Calculated properties

InAlSb2 (Pmn21) by GGA-PBEsol => cell volume (8 atoms) 254.3 Å³
K2SiTe4 (P-1) by r2SCAN+rVV10 => volume of the unit cell 527.9 Å³, number of atoms in the cell 14, volume per atom 37.71 Å³
titanium(IV) sulfide (R-3m, rhombohedral) by r2SCAN+D4 => conventional cell volume (hexagonal axes) 192.2 Å³, number of atoms in the cell 9, volume per atom 21.36 Å³
CoCuAu<sub>2</sub>In<sub>2</sub> (C2/m, monoclinic) by PET-OMat-S (machine-learned potential) => volume of the unit cell 231.5 Å³, number of formula units Z 2, volume per atom 19.29 Å³
LaPt2Zn2 (Fmmm) by r2SCAN+D3(BJ) => unit cell volume (Z = 4) 382.0 Å³
AgAuPdSn (Pmn2<sub>1</sub>, orthorhombic) by GGA-PBEsol => unit cell volume 138.4 Å³, number of formula units Z 2
HfWNb2C4 (Pmmm) by PET-OMat-S (machine-learned potential) => unit cell volume (8 atoms) 91.39 Å³, volume per atom 11.42 Å³
ZrWB<sub>4</sub> (Immm, orthorhombic) by r²SCAN => volume of the conventional unit cell (Z = 2) 112.7 Å³
GaAlAsSb (Pmm2, orthorhombic) by LDA => cell volume 100.1 Å³, number of formula units Z 1
SnGe<sub>7</sub> (I-42m, tetragonal) by r²SCAN => cell volume 318.1 Å³, number of formula units Z 2
InAl<sub>3</sub>As<sub>4</sub> (Pmm2, orthorhombic) by r²SCAN => unit cell volume (8 atoms) 193.0 Å³
Ca<sub>2</sub>TiF<sub>6</sub> (P-1, triclinic) by r²SCAN => volume of the unit cell (45 atoms) 586.8 Å³, volume per atom 13.04 Å³